NaInSnF₆ (P312, no. 149) | r²SCAN0+SOC | computed lowest direct bandgap: 5.198 eV
CH8N4O4S (P-1) | PBEsol+D3(BJ) | computed lowest direct bandgap: 5.330 eV